First-principles data

formula & space group & method & remark & result \\
\hline
Fe2Pd3Pt2Ni & Amm2 & PBEsol+SOC & another spin order may be lower & magnetic moment per formula unit 7.59 μB \\
PaHfTe$_4$ & P2/m & r2SCAN+rVV10 & the magnetic order is undecided & total magnetic moment per formula unit 0.99 μB \\
MnV$_3$O$_8$ & Cm & r2SCAN+U & - & M$_{tot}$ per f.u. 6.0 μ_B \\
NdMnCuGe$_2$ & I$\bar{4}$m2 & DFT-r2SCAN & 4f moments left out & total spin moment 3.86 μB per formula unit \\
FeNiPd$_4$ & C2/m & DFT-r2SCAN & - & magnetic moment 5.44 μB per formula unit \\
BiHgS$_2$Br & C2/m & DFT-r2SCAN & - & total magnetic moment 0.00 μB per formula unit \\
Fe$_2$TiO$_5$ & C2/c & r2SCAN+U & - & total magnetic moment per formula unit 0.00 μB \\
Ba$_3$NiO$_4$ & R$\bar{3}$c & r2SCAN+rVV10 & - & magnetic moment per formula unit 2.0 μB \\
Na$_2$CS$_3$ & C2/c & DFT-r2SCAN & - & total spin moment 0.00 μB per formula unit \\
BaOsFeO$_6$ & P312 & MS-B86bl & other calculations of this phase find no net moment & net magnetic moment 2.00 μB per formula unit \\
Sc2CuSb4 & P-4m2 & DFT-r2SCAN & - & total spin moment 0.00 μB per formula unit \\
SrCrCuAs2 & I-4m2 & DFT-r2SCAN & - & total magnetic moment 3.0 μB/formula unit \\